Computed values

When InS (space group P-6m2, no. 187) is calculated with PET-OMat-S+D3(BJ) (machine-learned potential), the volume of the conventional unit cell is 209.3 Å³, the number of formula units Z is 4 and the volume per atom is 26.16 Å³.

When Ag15Ba2Ga2 (space group R-3m, no. 166) is calculated with r2SCAN, the volume of the conventional unit cell (hexagonal axes) is 1176 Å³ and the number of atoms in the cell is 57.

When Ge2Si4TaTi2 (space group C222, no. 21) is calculated with revTPSS, the volume of the conventional unit cell (18 atoms) is 257.9 Å³.

When Be3MgO4 (space group I-42m, no. 121) is calculated with PBE, the volume of the conventional unit cell (Z = 2) is 130.1 Å³.